Calculated properties

## Rb2PdBr4 (space group Cmce, no. 64)
r²SCAN+rVV10 results
unit-cell volume: 921.5 Å³
number of formula units Z: 4
volume per atom: 32.91 Å³

## Fe3O2F5 (space group C222_1, no. 20)
r²SCAN+U results
volume of the unit cell: 446.0 Å³
number of atoms in the cell: 40
volume per atom: 11.15 Å³

## Cu2CdGeTe4 (space group I-42m, no. 121)
DFT (r2SCAN) results
volume of the conventional unit cell: 458.6 Å³
number of atoms in the cell: 16
volume per atom: 28.66 Å³

## NbPtSi (space group P63mc)
DFT (LDA) results
cell volume V (Z = 2): 90.09 Å³

## BaNb8O14 (space group Pbam, no. 55)
DFT (r2SCAN) results
unit cell volume: 574.5 Å³
number of atoms in the cell: 46
volume per atom: 12.49 Å³

## corundum-type In2O3 (space group R-3c)
DFT (PBEsol) results
unit cell volume (hexagonal axes, Z = 6): 383.7 Å³

## NbTe4 (space group P4/mcc)
DFT (r2SCAN) results
conventional cell volume (10 atoms): 302.2 Å³

## Sc4SeS4 (space group C2/m, no. 12)
PET-MAD-S 1.6 (machine-learned potential) results
unit cell volume: 367.8 Å³
number of formula units Z: 2

## CeNiGa2 (space group Cmcm, no. 63)
DFT (r2SCAN) results
unit cell volume: 302.4 Å³
number of formula units Z: 4
volume per atom: 18.90 Å³

## BaSrIn2O6 (space group Fm-3m, no. 225)
SOGGA results
unit cell volume: 578.3 Å³
number of formula units Z: 4

## KYTi2O6 (space group Amm2)
SevenNet-0 (machine-learned potential) results
unit-cell volume: 243.0 Å³
number of formula units Z: 2

## Zn2AsSe (space group P-4m2, no. 115)
DFT (r2SCAN) results
unit cell volume (Z = 1): 88.88 Å³
volume per atom: 22.22 Å³

## LiUCl5 (space group C2/c, no. 15)
r²SCAN+U results
unit cell volume: 877.0 Å³
number of formula units Z: 4
volume per atom: 31.32 Å³

## Hg9O8Cl2 (space group P-1, no. 2)
r²SCAN+D4 results
unit cell volume: 345.0 Å³
number of formula units Z: 1

## FeNi4 (space group I4/m)
DFT (r2SCAN) results
unit-cell volume (Z = 2): 107.9 Å³

## Ba3TiO5 (space group I4/mcm, no. 140)
DFT (r2SCAN) results
volume of the conventional unit cell (Z = 4): 635.4 Å³
volume per atom: 17.65 Å³

## CaMgScGe2 (space group Cmmm, no. 65)
DFT (PBEsol) results
volume of the conventional unit cell (20 atoms): 419.5 Å³

## MgNiSi2O6 (space group C2/c, no. 15)
r²SCAN+U results
volume of the unit cell: 428.4 Å³
number of atoms in the cell: 40

## TaMoCN (space group P3m1)
DFT (PBEsol) results
cell volume V (Z = 1): 41.94 Å³

## BaMgThTiO6 (space group Pc, no. 7)
DFT (r2SCAN) results
unit cell volume: 253.0 Å³
number of atoms in the cell: 20

## Ga3AlPBi3 (space group Pmm2)
DFT (PBEsol) results
unit cell volume: 227.0 Å³
number of atoms in the cell: 8

## BiFeTe3 (space group Pm-3m, no. 221)
DFT (LDA) results
remark: doubtful
unit cell volume: 124.8 Å³
number of atoms in the cell: 5
volume per atom: 24.96 Å³

## W2SiGe3 (space group Amm2, no. 38)
DFT (PBE) results
cell volume: 179.9 Å³
number of formula units Z: 2

## Ca(OH)2 (space group P-3m1, no. 164)
HSEsol results
unit cell volume (Z = 1): 52.50 Å³

## ReO3-type WO3
rSCAN results
unit cell volume (Z = 1): 55.03 Å³

## NaNCO (space group R3m, no. 160)
DFT (PBEsol) results
cell volume V (hexagonal axes, Z = 3): 170.2 Å³

## IrF6 (space group R-3, no. 148)
DFT (r2SCAN) results
conventional cell volume (hexagonal axes): 302.8 Å³
number of formula units Z: 3
volume per atom: 14.42 Å³

## MgHgSe2 (space group I-42d)
r²SCAN+rVV10 results
cell volume: 438.9 Å³
number of formula units Z: 4

## matlockite (PbClF) (space group P4/nmm)
r²SCAN+rVV10 results
unit cell volume: 120.1 Å³
number of formula units Z: 2

## CrIr2Ag (space group C2/m, no. 12)
DFT (r2SCAN) results
cell volume V (128 atoms): 1855 Å³

## WPt3 (space group R-3m)
HISS results
unit cell volume (hexagonal axes, 12 atoms): 180.9 Å³

## ZnTe (space group F-43m)
Stillinger-Weber (force field) results
unit-cell volume: 227.1 Å³
number of formula units Z: 4